{"formula": "CoPt2Te6", "sg": "P-31m", "xc": "r²SCAN+rVV10", "volume-normalised absorption cross-section of a small spherical particle in water over 400–700 nm [μm²/μm³]": 14, "volume-normalised absorption cross-section of a small spherical particle in water over 700–1350 nm [μm²/μm³]": 4.0}
{"formula": "MgNiZn3", "sg": "P1", "xc": "r²SCAN", "volume-normalised absorption cross-section of a small spherical particle in water over 400–700 nm [μm²/μm³]": 12, "volume-normalised absorption cross-section of a small spherical particle in water over 700–1350 nm [μm²/μm³]": 4.4}
{"formula": "CaLa2Cu", "sg": "P4mm", "xc": "r²SCAN", "volume-normalised absorption cross-section of a small spherical particle in water over 400–700 nm [μm²/μm³]": 24, "volume-normalised absorption cross-section of a small spherical particle in water over 700–1350 nm [μm²/μm³]": 4.7}
{"formula": "Y3Ru2Sn3", "sg": "C2/m", "xc": "r²SCAN", "volume-normalised absorption cross-section of a small spherical particle in water over 400–700 nm [μm²/μm³]": 15, "volume-normalised absorption cross-section of a small spherical particle in water over 700–1350 nm [μm²/μm³]": 5.4}
{"formula": "Ca2RuGa3", "sg": "P63/mmc", "xc": "r²SCAN", "volume-normalised absorption cross-section of a small spherical particle in water over 400–700 nm [μm²/μm³]": 15, "volume-normalised absorption cross-section of a small spherical particle in water over 700–1350 nm [μm²/μm³]": 6.4}
{"formula": "Au2AgGa", "sg": "P4/mmm", "xc": "r²SCAN", "volume-normalised absorption cross-section of a small spherical particle in water over 400–700 nm [μm²/μm³]": 18, "volume-normalised absorption cross-section of a small spherical particle in water over 700–1350 nm [μm²/μm³]": 2.1}
{"formula": "Tm3Pt2Ga9", "sg": "Immm", "xc": "r²SCAN", "volume-normalised absorption cross-section of a small spherical particle in water over 400–700 nm [μm²/μm³]": 12, "volume-normalised absorption cross-section of a small spherical particle in water over 700–1350 nm [μm²/μm³]": 4.3}
{"formula": "BaPd2Ag", "sg": "R-3m", "xc": "r²SCAN", "volume-normalised absorption cross-section of a small spherical particle in water over 400–700 nm [μm²/μm³]": 22, "volume-normalised absorption cross-section of a small spherical particle in water over 700–1350 nm [μm²/μm³]": 7.2}
{"formula": "SrCu2AlSe4", "sg": "I-42m", "xc": "r²SCAN", "volume-normalised absorption cross-section of a small spherical particle in water over 400–700 nm [μm²/μm³]": 5.3, "volume-normalised absorption cross-section of a small spherical particle in water over 700–1350 nm [μm²/μm³]": 5.9}
{"formula": "ZrIrPtZn", "sg": "I-4m2", "xc": "r²SCAN", "volume-normalised absorption cross-section of a small spherical particle in water over 400–700 nm [μm²/μm³]": 12, "volume-normalised absorption cross-section of a small spherical particle in water over 700–1350 nm [μm²/μm³]": 3.6}
{"formula": "Ni4InSn6", "sg": "I-42m", "xc": "r²SCAN", "volume-normalised absorption cross-section of a small spherical particle in water over 400–700 nm [μm²/μm³]": 14, "volume-normalised absorption cross-section of a small spherical particle in water over 700–1350 nm [μm²/μm³]": 4.9}
{"formula": "Hf4ZrGa", "sg": "C2/m", "xc": "r²SCAN", "volume-normalised absorption cross-section of a small spherical particle in water over 400–700 nm [μm²/μm³]": 15, "volume-normalised absorption cross-section of a small spherical particle in water over 700–1350 nm [μm²/μm³]": 4.1}
{"formula": "Sr2Sc2Bi2P", "sg": "I4/mmm", "xc": "r²SCAN+rVV10", "volume-normalised absorption cross-section of a small spherical particle in water over 400–700 nm [μm²/μm³]": 12, "volume-normalised absorption cross-section of a small spherical particle in water over 700–1350 nm [μm²/μm³]": 5.1}
{"formula": "BaCu2P2", "sg": "I4/mmm", "xc": "r²SCAN", "volume-normalised absorption cross-section of a small spherical particle in water over 400–700 nm [μm²/μm³]": 12, "volume-normalised absorption cross-section of a small spherical particle in water over 700–1350 nm [μm²/μm³]": 3.1}
{"formula": "Ba2Ga", "sg": "I4/mmm", "xc": "r²SCAN+rVV10", "volume-normalised absorption cross-section of a small spherical particle in water over 400–700 nm [μm²/μm³]": 35, "volume-normalised absorption cross-section of a small spherical particle in water over 700–1350 nm [μm²/μm³]": 8.8}
{"formula": "TbRhIn", "sg": "P-62m", "xc": "r²SCAN", "volume-normalised absorption cross-section of a small spherical particle in water over 400–700 nm [μm²/μm³]": 16, "volume-normalised absorption cross-section of a small spherical particle in water over 700–1350 nm [μm²/μm³]": 6.4}
{"formula": "Hf2Ir2Al", "sg": "Immm", "xc": "r²SCAN", "volume-normalised absorption cross-section of a small spherical particle in water over 400–700 nm [μm²/μm³]": 16, "volume-normalised absorption cross-section of a small spherical particle in water over 700–1350 nm [μm²/μm³]": 5.7}
{"formula": "Hg2GaCl", "sg": "P21/m", "xc": "r²SCAN+rVV10", "volume-normalised absorption cross-section of a small spherical particle in water over 400–700 nm [μm²/μm³]": 12, "volume-normalised absorption cross-section of a small spherical particle in water over 700–1350 nm [μm²/μm³]": 6.0}
{"formula": "Ca3Ag2Al7", "sg": "R-3m", "xc": "r²SCAN", "volume-normalised absorption cross-section of a small spherical particle in water over 400–700 nm [μm²/μm³]": 15, "volume-normalised absorption cross-section of a small spherical particle in water over 700–1350 nm [μm²/μm³]": 5.3}
{"formula": "RhB", "sg": "Pnma", "xc": "r²SCAN", "volume-normalised absorption cross-section of a small spherical particle in water over 400–700 nm [μm²/μm³]": 9.7, "volume-normalised absorption cross-section of a small spherical particle in water over 700–1350 nm [μm²/μm³]": 2.2}
{"formula": "La2Ag5Al5", "sg": "Pmmm", "xc": "r²SCAN", "volume-normalised absorption cross-section of a small spherical particle in water over 400–700 nm [μm²/μm³]": 15, "volume-normalised absorption cross-section of a small spherical particle in water over 700–1350 nm [μm²/μm³]": 5.6}
{"formula": "LaTiPd6", "sg": "P4/mmm", "xc": "r²SCAN", "volume-normalised absorption cross-section of a small spherical particle in water over 400–700 nm [μm²/μm³]": 9.4, "volume-normalised absorption cross-section of a small spherical particle in water over 700–1350 nm [μm²/μm³]": 2.5}
{"formula": "Sr2Ir2Zn3", "sg": "C2/m", "xc": "r²SCAN", "volume-normalised absorption cross-section of a small spherical particle in water over 400–700 nm [μm²/μm³]": 23, "volume-normalised absorption cross-section of a small spherical particle in water over 700–1350 nm [μm²/μm³]": 6.3}
{"formula": "SrMgPdSi2", "sg": "I-4m2", "xc": "r²SCAN", "volume-normalised absorption cross-section of a small spherical particle in water over 400–700 nm [μm²/μm³]": 17, "volume-normalised absorption cross-section of a small spherical particle in water over 700–1350 nm [μm²/μm³]": 11}
{"formula": "Pd5AlSn", "sg": "P4/mmm", "xc": "r²SCAN", "volume-normalised absorption cross-section of a small spherical particle in water over 400–700 nm [μm²/μm³]": 17, "volume-normalised absorption cross-section of a small spherical particle in water over 700–1350 nm [μm²/μm³]": 3.9}
{"formula": "Pd5CuBi2", "sg": "Pmma", "xc": "r²SCAN", "volume-normalised absorption cross-section of a small spherical particle in water over 400–700 nm [μm²/μm³]": 16, "volume-normalised absorption cross-section of a small spherical particle in water over 700–1350 nm [μm²/μm³]": 4.6}
{"formula": "Ni4Ir2GaSi", "sg": "P-4m2", "xc": "r²SCAN", "volume-normalised absorption cross-section of a small spherical particle in water over 400–700 nm [μm²/μm³]": 14, "volume-normalised absorption cross-section of a small spherical particle in water over 700–1350 nm [μm²/μm³]": 4.1}
{"formula": "Pd2InO4", "sg": "I41/a", "xc": "r²SCAN", "volume-normalised absorption cross-section of a small spherical particle in water over 400–700 nm [μm²/μm³]": 7.5, "volume-normalised absorption cross-section of a small spherical particle in water over 700–1350 nm [μm²/μm³]": 13}
{"formula": "Mg8AgIn2", "sg": "P4/mmm", "xc": "r²SCAN", "volume-normalised absorption cross-section of a small spherical particle in water over 400–700 nm [μm²/μm³]": 6.9, "volume-normalised absorption cross-section of a small spherical particle in water over 700–1350 nm [μm²/μm³]": 2.1}
{"formula": "SrAu6Si", "sg": "R-3m", "xc": "r²SCAN", "volume-normalised absorption cross-section of a small spherical particle in water over 400–700 nm [μm²/μm³]": 18, "volume-normalised absorption cross-section of a small spherical particle in water over 700–1350 nm [μm²/μm³]": 4.8}
{"formula": "NiCu3Zn2", "sg": "C2/m", "xc": "r²SCAN", "volume-normalised absorption cross-section of a small spherical particle in water over 400–700 nm [μm²/μm³]": 22, "volume-normalised absorption cross-section of a small spherical particle in water over 700–1350 nm [μm²/μm³]": 2.9}
{"formula": "ZrRuPdGa", "sg": "I-4m2", "xc": "r²SCAN", "volume-normalised absorption cross-section of a small spherical particle in water over 400–700 nm [μm²/μm³]": 11, "volume-normalised absorption cross-section of a small spherical particle in water over 700–1350 nm [μm²/μm³]": 4.6}